{"compound": "In in place of Ge or Si at the interface of Ge on Si(111)", "system": "1.95×10¹⁴ per cm²", "method": "HSE06", "segregation energy (from the interior of Si) [eV]": -0.45, "segregation energy (from the interior of Ge) [eV]": 0.05, "partition energy (inside Ge less inside Si) [eV]": -0.50}
{"compound": "stibnite-type BiSbSe3", "system": "N_Se, Wyckoff 4c, x = 0.21, y = 0.25, z = 0.3, in the chemical potential limit that most favors the defect", "method": "r2SCAN+rVV10 with HSE06 band edges", "formation energy with Fermi level at valence band top (charge +2) [eV]": 3.00, "formation energy with Fermi level at valence band top (charge +1) [eV]": 3.10, "formation energy with Fermi level at valence band top (charge -1) [eV]": 3.38}
{"compound": "EuPuF6", "space_group": "R-3m, rhombohedral", "method": "r2SCAN+U", "interband ε2 (0.5 eV)": 0.24, "interband ε2 (0.75 eV)": 0.15, "interband ε2 (1 eV)": 0.02, "interband ε2 (1.25 eV)": 0.08, "interband ε2 (1.5 eV)": 0.05, "interband ε2 (2 eV)": 0.14}
{"compound": "Pd7B3", "space_group": "P63mc, hexagonal", "method": "r2SCAN", "unscreened plasma energy of free electrons [eV]": 3.36, "least unscreened plasma energy over polarisations [eV]": 2.65, "plasmonic quality −ε1/ε2 at 633 nm": 0.24, "sunlight absorbed by an opaque piece [%]": 39, "daylight through a 10 nm film [%]": 30, "mean interband ε2 from 800 to 2500 nm": 52}
{"compound": "Ta2WCu", "space_group": "P4/mmm", "method": "r2SCAN", "plasma frequency [eV]": 4.67, "rms Fermi velocity [×10⁵ m/s]": 3.74, "resistivity times mean free path [×10⁻¹⁶ Ω m²]": 9.72, "lowest plasma frequency [eV]": 4.40, "highest plasma frequency [eV]": 5.17, "resistivity times mean free path along best axis [×10⁻¹⁶ Ω m²]": 8.55}
{"compound": "CuAsSe", "space_group": "Pnma", "system": "Si substituting for As, 1 in 8", "method": "r2SCAN+SOC", "density of states within about 0.4 eV of the Fermi level [states/eV per atom]": 0.191}
{"compound": "orthorhombic LaScO3", "system": "(010) slab, terminated by half a layer of LaO over O", "method": "r2SCAN", "outer atoms move out from slab middle (La) [Å]": -0.24, "outer atoms move out from slab middle (O) [Å]": -0.03}
{"compound": "HgZn2Se3", "space_group": "Imm2, orthorhombic", "method": "r2SCAN", "density [g/cm³]": 6.36, "energy above competing phases [meV/atom]": 11, "cohesive energy [eV/atom]": 2.47}
{"compound": "ordered MnHg0.5Cd0.5", "space_group": "I4/mmm, tetragonal", "method": "r2SCAN", "formation energy [eV per atom]": 0.1}
{"compound": "HfZr2CoNi2Al3", "space_group": "Amm2, orthorhombic", "method": "BLYP", "formation energy [eV per atom]": -0.6}
{"compound": "double perovskite Ba2NiMoO6", "space_group": "Fm-3m, cubic", "system": "start: r²SCAN", "method": "DFT (r2SCAN)", "band gap of the r2SCAN run from which G0W0 starts [eV]": 2.35}
{"compound": "Y3Ni2Ga7", "space_group": "Cmmm", "method": "PBEsol+DMFT at 600 K with a fixed double counting, paramagnetic", "paramagnet's gap by DMFT [eV]": 0.0, "mass enhancement by DMFT": 1.06, "electronic heat capacity coefficient γ by DMFT, per formula unit [mJ/(mol K²)]": 14.7, "largest instantaneous local moment along one axis by DMFT [μB]": 1.00, "paramagnet's largest lasting local moment along one axis by DMFT [μB]": 0.05}
{"compound": "KB3S5", "space_group": "P1", "system": "gap: G0W0, wavelength: 589, thickness: 500", "method": "an independent-particle absorption spectrum (r2SCAN+rVV10, shifted to G0W0's gap)", "theoretical height of the onset of absorption above the band gap [eV]": 0.01, "refractive index at 589 nm": 2.09, "birefringence at 589 nm": 0.314}
{"compound": "TiFe2Al5", "space_group": "I4/mmm, tetragonal", "method": "HSE06", "theoretical band gap [eV]": 0.0}
{"compound": "Mn3Ni5", "space_group": "Cmmm, orthorhombic", "method": "r2SCAN", "shear modulus [GPa]": 95, "Young's modulus [GPa]": 241}
{"compound": "Pb2Sn2HgS5", "space_group": "Cm, monoclinic", "system": "biaxial ε_∥ = -0.75%, (010) plane", "method": "MACE-MPA-0 (machine-learned potential)", "lowest optical phonon at the zone centre (negative if imaginary) [cm⁻¹]": 22.00}